Computed values

compound, space group, method, result
Sc3NiZn2, P4/mmm, r²SCAN+rVV10, cell volume (6 atoms) 103.6 Å³
rock-salt ScAs, Fm-3m, SCAN, volume of the conventional unit cell (8 atoms) 163.9 Å³
monoclinic Sr3Sc2N4, C2/c, r2SCAN, conventional cell volume (Z = 4) 632.9 Å³
WCo2, Fd-3m, EAM (force field), cell volume V (24 atoms) 308.1 Å³
tetragonal Ba2As, I-42d, r²SCAN+rVV10, volume of the conventional unit cell 981.8 Å³; number of formula units Z 8; volume per atom 40.91 Å³
trigonal Cd3SSe2, P-3m1, LDA, unit cell volume (Z = 1) 126.5 Å³
AgTi4SnC2, P-6m2, PET-OMat-S (machine-learned potential), conventional cell volume (Z = 1) 117.5 Å³
rhombohedral Ga3AlN3P, R3m, HSE06, "unit-cell volume (hexagonal axes, 24 atoms) 315.5 Å³; volume per atom 13.15 Å³"
orthorhombic Cd2HgS2Se, Imm2, r2SCAN, cell volume V (12 atoms) 321.5 Å³
Cs2Mo2O7, Cmce, r2SCAN, unit cell volume 1807 Å³; number of formula units Z 8
orthorhombic CuGe2O5, Pnma, HSE06, unit cell volume 482.2 Å³; number of atoms in the cell 32; volume per atom 15.07 Å³
monoclinic Fe10O13(OH)4·4H2O, C2, r²SCAN+U, unit cell volume 719.8 Å³; number of formula units Z 2
tetragonal YZnIn2, P4/mmm, PET-OMat-S (machine-learned potential), conventional cell volume 91.45 Å³; number of atoms in the cell 4
tetragonal ScHfRh6, P4/mmm, PET-OMat-S (machine-learned potential), unit cell volume 121.6 Å³; number of atoms in the cell 8
Zr2CN, P4/mmm, PBE, unit-cell volume (4 atoms) 50.16 Å³; volume per atom 12.54 Å³
trigonal TiTa6Nb2, P-3m1, MACE-MPA-0 (machine-learned potential), volume of the unit cell 163.2 Å³; number of atoms in the cell 9